Simulation summary

At the r2SCAN level, CsRh4Zn2As2 in P4/mmm shows a magnetic moment of 0.00 μB per formula unit. According to r2SCAN+D3, cubic Mn3Al2Si3O12 in Ia-3d, No. 230 (remark: D3 may have made this false; in its own antiferromagnetic order) has a total spin moment of 0.00 μB/formula unit. According to r2SCAN, orthorhombic Fe4Ni5Zn in Pmmm, No. 47 has a magnetic moment of 14.48 μB/formula unit. According to PBEsol, TiAg in Pm-3m (remark: another spin order may be lower) has a net magnetic moment of 0.96 μB per formula unit. According to HSE06, Sn2Sb2Te4S in P-3m1 has a total spin moment per formula unit of 0.00 μB. According to r2SCAN+rVV10, cubic Os2HfSi in Fm-3m, No. 225 has a magnetic moment per formula unit of 0.00 μB. At the r2SCAN+rVV10 level, rhombohedral Mn2AlCr3Se8 in R-3m, No. 166 shows a total magnetic moment of 19.00 μB/formula unit. According to LDA, rhombohedral Zr2TiFe3 in R-3m, No. 166 (remark: doubtful: the result may owe much to the strain of another method's geometry; another spin order may be lower) has a total magnetic moment of 2.96 μB/formula unit. According to PBEsol, UCu2P2O10 in C2/m has a magnetic moment of 0.00 μB/formula unit. According to r2SCAN, trigonal TiMoN2 in P3m1, No. 156 has a magnetic moment of 0.40 μB/formula unit. According to r2SCAN, Ba3Ir2O7 in I4/mmm has a total spin moment of 0.00 μB/formula unit. According to rev-vdW-DF2, cubic VMnFeAl in F-43m, No. 216 has a total magnetic moment of 0.97 μB per formula unit. At the PBE level, CdFeCr4S8 in F-43m (remark: not the ground state) shows a magnetic moment of 15.91 μB per formula unit. At the PBE level, tetragonal ScTiSb in I4/mmm, No. 139 shows a net magnetic moment of 0.00 μB/formula unit. According to r2SCAN+rVV10, cubic PtPbBi in F-43m, No. 216 has a magnetic moment of 0.00 μB/formula unit. According to r2SCAN, monoclinic Ca5MnO6 in C2/m, No. 12 has a net moment per formula unit of 0.00 μB. At the r2SCAN level, IrVO4 in Pmmm shows a net moment of 0.00 μB/formula unit. At the SCAN level, orthorhombic Ni3Au3InSn in Pmm2, No. 25 (remark: another spin order may be lower) shows a net magnetic moment of 1.37 μB per formula unit. At the r2SCAN level, orthorhombic Zr2Zn2Al in Cmmm, No. 65 shows a total magnetization per formula unit of 0.00 μB. At the r2SCAN+rVV10 level, K2CuAlF6 in I4/mmm shows a magnetic moment of 0.00 μB/formula unit. At the r2SCAN level, tetragonal PtThTe in I4/mmm, No. 139 shows a total magnetic moment per formula unit of 0.00 μB. According to r2SCAN, tetragonal CaGa2Te4 in I422, No. 97 has a magnetic moment of 0.00 μB/formula unit. According to TM, orthorhombic TiFeO3 in Amm2, No. 38 (remark: another spin order may be lower) has a magnetic moment of 4.0 μB/formula unit. According to r2SCAN+rVV10, monoclinic Ga3Se4 in P2/c, No. 13 has a magnetic moment of 0.00 μB/formula unit.